Simulation summary

With PBEsol, we obtain for TiMnH₄ (space group I4₁/amd, No. 141) a cell volume V of 147.8 Å³, a number of atoms in the cell of 24 and a volume per atom of 6.160 Å³. Calculations on MoFeAl₄ (space group F222, No. 22) with r²SCAN yield a volume of the conventional unit cell (24 atoms) of 345.6 Å³. With WC, we obtain for WMoO₆ (space group P4mm, No. 99) a volume of the unit cell of 112.1 Å³ and a number of formula units Z of 1. With r²SCAN, we obtain for Sr₃CuFe₂O₈ (space group P4/mmm, No. 123) a cell volume V (Z = 1) of 171.9 Å³ and a volume per atom of 12.28 Å³. With PET-MAD-S 1.6 (machine-learned potential), we obtain for KNa₃Ga₆ (space group I4mm, No. 107) a unit-cell volume of 483.8 Å³, a number of formula units Z of 2 and a volume per atom of 24.19 Å³. Calculations on C₈H₅NO₄ (space group Pna2₁, No. 33) with r²SCAN+rVV10 yield a unit cell volume of 709.9 Å³ and a number of atoms in the cell of 72. Calculations on SnPbSi (space group C2/m, No. 12) with LDA yield a volume of the conventional unit cell (Z = 4) of 313.0 Å³. Calculations on IrZn4C3 (space group P-1) with r²SCAN yield a volume of the unit cell (Z = 8) of 800.6 Å³. With TPSS, we obtain for Pb₂SnCd₂S₅ (space group R3m, No. 160) a unit-cell volume (hexagonal axes) of 711.6 Å³ and a number of atoms in the cell of 30. Calculations on Cd₆Hg₂MgZnSe₁₀ (space group P1, No. 1) with r²SCAN yield a unit-cell volume of 560.7 Å³ and a number of atoms in the cell of 20. With r²SCAN+U, we obtain for FeVO4 (space group I41md) a unit cell volume (Z = 4) of 241.7 Å³ and a volume per atom of 10.07 Å³. With SevenNet-l3i5 (machine-learned potential), we obtain for MgZnSi2O6 (space group R3) a cell volume V (hexagonal axes, 30 atoms) of 275.6 Å³ and a volume per atom of 9.187 Å³.